DFT results

Calculations on a hexagonal BN(0001)/TiS3(001) stack with r2SCAN+rVV10 with HSE06 band edges yield a valence offset (film less substrate) of -1.17 eV and a conduction offset (film less substrate) of 3.26 eV.
With r2SCAN+rVV10 with HSE06 band edges, we obtain for a CsBr(100)/BaSnO3(100) stack, fit 3 a valence offset (film less substrate) of 1.18 eV and a conduction offset (film less substrate) of 4.16 eV.